{"compound": "MgZn4Se4Te", "space_group": "Cm", "method": "r2SCAN+D3(BJ)", "unit cell volume [Å³]": 482.8, "number of formula units Z": 2, "volume per atom [Å³]": 24.14}
{"compound": "FeCoB2", "space_group": "Pmn21", "method": "SevenNet-l3i5 (machine-learned potential)", "unit cell volume [Å³]": 63.16, "number of formula units Z": 2, "volume per atom [Å³]": 7.895}
{"compound": "Y3InN2", "space_group": "P63/mmc", "method": "PBEsol", "unit cell volume [Å³]": 221.3, "number of atoms in the cell": 12}
{"compound": "HfWSn2Si4O16", "space_group": "P-4m2", "method": "PBEsol", "unit cell volume (24 atoms) [Å³]": 258.1}
{"compound": "Sr2SnPbO6", "space_group": "P4/mmm", "method": "MACE-MPA-0 (machine-learned potential)", "unit cell volume [Å³]": 148.5, "number of atoms in the cell": 10}
{"compound": "TaRuW2Mo2", "space_group": "I4/mmm", "method": "r2SCAN", "unit cell volume [Å³]": 378.9, "number of atoms in the cell": 24}
{"compound": "Ba3Pd2Sb3", "space_group": "Cmcm", "method": "r2SCAN+rVV10", "unit cell volume (Z = 4) [Å³]": 973.8}
{"compound": "LaAgSi", "space_group": "I41md", "method": "r2SCAN", "unit cell volume (Z = 4) [Å³]": 286.2, "volume per atom [Å³]": 23.85}
{"compound": "ZrMnP2S", "space_group": "Pmmn", "method": "r2SCAN+rVV10", "unit cell volume (Z = 2) [Å³]": 174.9}
{"compound": "SbSI", "space_group": "Pnma", "method": "PBE", "unit cell volume [Å³]": 409.4, "number of atoms in the cell": 12}
{"compound": "cesium tin(IV) iodide double perovskite", "method": "PBE0", "unit cell volume [Å³]": 1702, "number of atoms in the cell": 36}
{"compound": "lithium hydrogen selenide", "space_group": "Cc", "method": "r2SCAN", "unit cell volume (Z = 4) [Å³]": 218.9}
{"compound": "BaFe2O4", "space_group": "R3", "method": "r2SCAN+U", "unit cell volume (hexagonal axes, Z = 3) [Å³]": 371.7, "volume per atom [Å³]": 17.70}
{"compound": "CsAuTe2Se", "space_group": "C2/c", "method": "r2SCAN+rVV10", "unit cell volume (20 atoms) [Å³]": 713.0}
{"compound": "BaFeSeO6", "space_group": "P312", "method": "PBEsol", "unit cell volume (9 atoms) [Å³]": 119.9}
{"compound": "BaZn4O5", "space_group": "P1", "method": "r2SCAN", "unit cell volume [Å³]": 1116, "number of formula units Z": 8}
{"compound": "EuPtSn2Si", "space_group": "I4mm", "method": "HISS", "unit cell volume (Z = 2) [Å³]": 226.8}
{"compound": "Sc2CBr", "space_group": "P63/mmc", "method": "r2SCAN", "unit cell volume [Å³]": 135.8, "number of atoms in the cell": 8, "volume per atom [Å³]": 16.98}
{"compound": "InTe", "space_group": "C2/m", "method": "MACE-MPA-0+D3(BJ) (machine-learned potential)", "unit cell volume [Å³]": 249.4, "number of atoms in the cell": 8, "volume per atom [Å³]": 31.17}
{"compound": "zinc selenide", "space_group": "Pmmn", "method": "Stillinger-Weber (force field)", "unit cell volume (12 atoms) [Å³]": 322.4}
{"compound": "CrPt2Pd", "space_group": "P4/mmm", "method": "r2SCAN", "unit cell volume (4 atoms) [Å³]": 58.93}
{"compound": "MnTi2O6", "space_group": "P42/mnm", "method": "HSE06", "unit cell volume [Å³]": 178.4, "number of atoms in the cell": 18, "volume per atom [Å³]": 9.910}
{"compound": "TiMoWSnS8", "space_group": "P-1", "method": "GFN1-xTB (tight binding)", "unit cell volume (12 atoms) [Å³]": 227.4}
{"compound": "InGa2AlAs2P2", "space_group": "P2", "method": "PET-OMat-S (machine-learned potential)", "unit cell volume [Å³]": 188.7, "number of formula units Z": 1}
{"compound": "2H-silicon carbide", "method": "r2SCAN", "unit cell volume [Å³]": 41.31, "number of atoms in the cell": 4}
{"compound": "ZnW2O6", "space_group": "Pmn21", "method": "r2SCAN+U", "unit cell volume (18 atoms) [Å³]": 208.8}
{"compound": "In4AlAs2P2Sb", "space_group": "C2", "method": "PBE+D3(BJ)", "unit cell volume [Å³]": 541.2, "number of atoms in the cell": 20}
{"compound": "Ba3ZrTi2O9", "space_group": "P-3m1", "method": "MACE-MPA-0 (machine-learned potential)", "unit cell volume [Å³]": 207.5, "number of formula units Z": 1}
{"compound": "calcium disilicide", "space_group": "P4332", "method": "PBE", "unit cell volume [Å³]": 259.4, "number of atoms in the cell": 12, "volume per atom [Å³]": 21.62}
{"compound": "Bi7RuO8(NO3)8", "space_group": "P2", "method": "r2SCAN+rVV10", "unit cell volume [Å³]": 581.3, "number of formula units Z": 1}
{"compound": "TaTiMo2", "space_group": "Cmmm", "method": "EAM (force field)", "unit cell volume [Å³]": 132.7, "number of formula units Z": 2}
{"compound": "KInO2", "space_group": "P63/mmc", "method": "HSE06", "unit cell volume (8 atoms) [Å³]": 116.3, "volume per atom [Å³]": 14.54}